Simulation summary

At the r²SCAN+D3(BJ) level, MgCuAl [Cmcm] (remark: doubtful: it includes the strain energy of another functional's geometry) shows an enthalpy of formation of -0.15 eV atom⁻¹.
At the r²SCAN+rVV10 level, TiN (100) grown on ZnGa$_2$O$_4$ (100) shows a closest atomic contact across the interface of 1.74 Å.
According to r2SCAN, Mg$_2$Ni$_3$In$_3$ [P6$_3$/mcm] has a N_3d(E$_F$) of Ni in states/(eV·Ni atom) of 0.39, a N_5s(E$_F$) of In in states/(eV·In atom) of 0.051 and a N_5p(E$_F$) of In in states/(eV·In atom) of 0.26.
At the r2SCAN level, VNi$_6$Pt$_2$ [C2/m] shows a second-order elastic constant C$_{44}$ of 125 GPa, a second-order elastic constant C$_{55}$ of 127 GPa, a second-order elastic constant C$_{66}$ of 148 GPa, a second-order elastic constant C$_{15}$ of 3.3 GPa, a second-order elastic constant C$_{25}$ of 3.0 GPa and a second-order elastic constant C$_{35}$ of -3.3 GPa.